| formula | symmetry | method | remark | result |
|---|---|---|---|---|
| TcTa2C2 | P4/nmm | DFT-r2SCAN | - | formation energy -0.59 eV per atom |
| LiCoAs | P4/nmm | DFT-r2SCAN | - | vibrational free energy (50 K) 42 meV/atom; vibrational free energy (100 K) 40 meV/atom; vibrational free energy (200 K) 27 meV/atom; vibrational free energy (298 K) 4 meV/atom; vibrational free energy (600 K) -107 meV/atom; vibrational free energy (1000 K) -313 meV/atom |
| IrBa3O6 | C2/m | DFT-PBEsol | not the ground state | lowest optical phonon at the zone centre (negative if imaginary) 68.07 cm⁻¹ |
| RaNa2P2 | I4/mmm | r2SCAN+rVV10 | - | electrons per atom (filled shells, P 3p) 4.5; band centre from the valence band top (filled shells, P 3p) -2.22 eV |